Calculated properties

Formula & Space group & Functional & Maximum electronic contribution to the Pockels coefficient [pm/V] \\
\hline
Pb7Cl2F12 & P-6 & DFT-r2SCAN & 0.11 \\
SrMg$_2$Ti$_2$O$_7$ & Imm2, orthorhombic & DFT-r2SCAN & 2.30 \\